DFT results

Crystal & Space group & Functional & Remark & Result \\
\hline
Cs2MgMnF6 & P4/mmm & PBEsol & - & cell volume 151.9 Å³; number of atoms in the cell 10; volume per atom 15.19 Å³ \\
monoclinic GeTiO$_{4}$ & P2/c, #13 & r2SCAN & - & cell volume 116.8 Å³; number of formula units Z 2 \\
monoclinic Pt$_{4}$NbSe$_{10}$ & C2/m, #12 & rev-vdW-DF2 & - & cell volume 646.5 Å³; number of formula units Z 2 \\
LiCaNdF6 & P3 & r2SCAN0 & - & cell volume (Z = 1) 106.7 Å³ \\
Co4ZnGa3 & P4/mmm & HSE06 & - & cell volume 91.70 Å³; number of atoms in the cell 8 \\
cubic PSN & Fm$\bar{3}$m, #225 & PBEsol & - & cell volume (Z = 4) 531.4 Å³ \\
monoclinic RaB$_{2}$S$_{4}$ & C2/c, #15 & r2SCAN+rVV10 & - & cell volume (28 atoms) 598.6 Å³; volume per atom 21.38 Å³ \\
monoclinic BiSc$_{3}$SeS$_{5}$ & P2$_{1}$/m, #11 & PBEsol & - & cell volume (Z = 2) 415.2 Å³; volume per atom 20.76 Å³ \\
rhombohedral Sb$_{2}$Te$_{3}$ (antimony tritelluride) & R$\bar{3}$c, #167 & r2SCAN & - & cell volume (hexagonal axes) 1087 Å³; number of atoms in the cell 30; volume per atom 36.24 Å³ \\
diamond-cubic Ge & Fd-3m & PBE & - & cell volume 190.9 Å³; number of atoms in the cell 8 \\
tetragonal CuCo$_{4}$Mo & I422, #97 & BEEF-vdW & doubtful & cell volume (Z = 2) 152.5 Å³ \\
tetragonal Ti$_{2}$Pr$_{2}$O$_{5}$S$_{2}$ & I4/mmm, #139 & r2SCAN & - & cell volume 350.0 Å³; number of formula units Z 2 \\
trigonal Zn$_{2}$Ag$_{2}$LaBa & P$\bar{3}$m1, #164 & HSE06 & - & cell volume 162.1 Å³; number of atoms in the cell 6 \\
tetragonal RhFe$_{4}$ & I4/m, #87 & WC & - & cell volume 119.7 Å³; number of formula units Z 2; volume per atom 11.97 Å³ \\
LaRu2Ga3 & P6/mmm & LDA & - & cell volume 102.4 Å³; number of formula units Z 1; volume per atom 17.06 Å³ \\
rhombohedral GaYSc$_{6}$O$_{12}$ & R$\bar{3}$, #148 & r2SCAN & - & cell volume (hexagonal axes, 60 atoms) 721.1 Å³; volume per atom 12.02 Å³ \\
monoclinic GaInNSb & Pm, #6 & PBEsol & - & cell volume (8 atoms) 174.6 Å³ \\
cubic Ru$_{2}$P (diruthenium phosphide) & Fm$\bar{3}$m, #225 & r2SCAN & - & cell volume (Z = 4) 167.5 Å³; volume per atom 13.96 Å³ \\
tetragonal Zr$_{2}$SrKO$_{6}$ & P4/mmm, #123 & HSE06 & - & cell volume (Z = 1) 143.4 Å³ \\
Li9Mn4Ti3O16 & R3 & r2SCAN & - & cell volume (hexagonal axes, 96 atoms) 852.5 Å³ \\
monoclinic ZrZn$_{6}$Cu$_{12}$Ge$_{5}$Se$_{24}$ & C2, #5 & HSE06 & - & cell volume 2145 Å³; number of atoms in the cell 96 \\
tetragonal ZnSnSe$_{2}$ & I$\bar{4}$2d, #122 & LDA & - & cell volume 377.7 Å³; number of formula units Z 4; volume per atom 23.61 Å³ \\
orthorhombic Al$_{2}$WTi & Pmmm, #47 & MACE-MPA-0 (machine-learned potential) & - & cell volume (4 atoms) 61.99 Å³ \\
tetragonal Ag$_{2}$PdY$_{3}$ & P4/mmm, #123 & PET-MAD-S 1.6 (machine-learned potential) & - & cell volume 138.6 Å³; number of formula units Z 1 \\
orthorhombic AlZn$_{2}$PTe$_{2}$ & Cmc2$_{1}$, #36 & r2SCAN & - & cell volume 615.1 Å³; number of formula units Z 4; volume per atom 25.63 Å³ \\
KMn7O12 & Im-3 & r2SCAN & - & cell volume 394.8 Å³; number of atoms in the cell 40 \\
hexagonal Zn$_{3}$Ni$_{2}$CoZr$_{3}$ & P$\bar{6}$2m, #189 & PBEsol & - & cell volume (Z = 1) 135.3 Å³ \\
cubic Ir$_{2}$Nd & Fd$\bar{3}$m, #227 & HSE06 & - & cell volume (Z = 8) 440.6 Å³ \\
rhombohedral Ti$_{3}$Sc$_{5}$N$_{8}$ & R$\bar{3}$m, #166 & r2SCAN & - & cell volume (hexagonal axes) 505.9 Å³; number of atoms in the cell 48 \\
V2IrNi2Si4 & P3m1 & PBEsol & - & cell volume 126.6 Å³; number of formula units Z 1 \\
hexagonal K$_{6}$ZnS$_{4}$ & P6$_{3}$mc, #186 & MACE-MPA-0 (machine-learned potential) & - & cell volume 650.1 Å³; number of atoms in the cell 22 \\
tetragonal CuKCl$_{2}$ & I$\bar{4}$2d, #122 & r2SCAN+D4 & - & cell volume 376.2 Å³; number of atoms in the cell 16; volume per atom 23.51 Å³ \\